First-principles data

When O substituting for N (site 2 of 6) in TaWN2 (Pmm2) (16.7% O) is calculated with TPSS, the DOS near E_F (about ±0.4 eV) is 0.453 states/eV per atom. We ran GGA-PBEsol on bcc V and found that its DOS near E_F (about ±0.4 eV) is 1.632 states/eV per atom. We ran TPSS on half-Heusler MgNiSb and found that its DOS near E_F (about ±0.4 eV) is 0.499 states/eV per atom. When As substituting for N (site 1 of 2) in TaNbN (P31m) (1 in 9) is calculated with vdW-DF-C09, the DOS near E_F (about ±0.4 eV) is 0.443 states/eV per atom.